{"compound": "La2YCuO6", "space_group": "P2/m", "method": "SevenNet-0 (machine-learned potential)", "cell volume V (Z = 1) [Å³]": 143.7}
{"compound": "Nb10CoRh", "space_group": "C2/m", "method": "PET-OMat-S (machine-learned potential)", "conventional cell volume [Å³]": 415.5, "number of atoms in the cell": 24}